We ran HSE06 on VHfO4 [P2/c] and found that its unit cell volume (Z = 2) is 122.5 Å³.
When NaSn2As2 [R-3m] is calculated with r²SCAN+rVV10, the volume of the unit cell (hexagonal axes) is 381.8 Å³, the number of formula units Z is 3 and the volume per atom is 25.45 Å³.
We ran r²SCAN+rVV10 on tetragonal barium titanate and found that its unit cell volume is 64.00 Å³ and its number of atoms in the cell is 5.
When Cu3Y3CdMg2 [Amm2] is calculated with r²SCAN, the unit cell volume (Z = 2) is 378.8 Å³.
We ran CHGNet 0.3.0 (machine-learned potential) on HfWO5 [I4mm] and found that its cell volume is 273.0 Å³, its number of atoms in the cell is 14 and its volume per atom is 19.50 Å³.
We ran RPBE on zinc blende beryllium sulfide [F-43m] and found that its conventional cell volume (Z = 4) is 118.9 Å³.
When SnGe [Fmmm] is calculated with SevenNet-0 (machine-learned potential), the volume of the unit cell is 386.0 Å³, the number of formula units Z is 8 and the volume per atom is 24.12 Å³.
When AuAg [P4/mmm] is calculated with PBEsol, the cell volume V (2 atoms) is 33.48 Å³.
We ran rev-vdW-DF2 on MgSnO2 [P4mm] and found that its unit cell volume is 71.82 Å³ and its number of atoms in the cell is 4.
When Ga3BP4 [P-4m2] is calculated with r²SCAN, the unit cell volume is 143.3 Å³ and the number of formula units Z is 1.
We ran r²SCAN+rVV10 on GaAgTeSe [Cc] and found that its unit cell volume (Z = 4) is 435.4 Å³.
When Al2NAs [P3m1] is calculated with PBEsol, the volume of the conventional unit cell is 63.91 Å³ and the number of atoms in the cell is 4.
We ran rVV10 on YSbOS2 [P4/nmm] and found that its unit-cell volume (10 atoms) is 210.9 Å³.
We ran PBE on Rh6MoW [P-6m2] and found that its unit cell volume (8 atoms) is 114.6 Å³.
When LiHfRh4Zn2 [P4/mmm] is calculated with PBEsol, the unit cell volume is 111.9 Å³ and the number of atoms in the cell is 8.
We ran PBE on Ba3GeS5 [Pnma] and found that its cell volume (36 atoms) is 1020 Å³.
When TlAlAu2Ti2 [P-4m2] is calculated with HSE06, the volume of the conventional unit cell is 118.7 Å³ and the number of formula units Z is 1.
When tetragonal silver iodide [P4/nmm] is calculated with r²SCAN+D4, the volume of the unit cell is 127.1 Å³ and the number of atoms in the cell is 4.
We ran r²SCAN on GaZr2Se4 [P2/m] and found that its unit cell volume is 187.3 Å³, its number of formula units Z is 1 and its volume per atom is 26.75 Å³.
We ran PBE on TiLu2LaO6 [P3m1] and found that its volume of the conventional unit cell (10 atoms) is 129.9 Å³.
We ran PBEsol on antimony pentoxide [C2/c] and found that its cell volume V (28 atoms) is 326.5 Å³ and its volume per atom is 11.66 Å³.
When HfMgF6 [R-3] is calculated with r²SCAN, the volume of the unit cell (hexagonal axes) is 360.7 Å³ and the number of atoms in the cell is 24.
We ran SevenNet-l3i5 (machine-learned potential) on Sc2CrMnCSi2 [Cm] and found that its volume of the unit cell (14 atoms) is 198.2 Å³.
We ran r²SCAN on LaSbF8 [P2_1/m] and found that its unit cell volume is 306.6 Å³ and its number of formula units Z is 2.